DFT results

crystal & symmetry & functional & unit cell volume [Å³] & number of formula units Z & volume per atom [Å³] \\
\hline
HfZr2Pt3In3 & Amm2 & hybrid DFT (HSE06) & 348.7 & 2 & 19.37 \\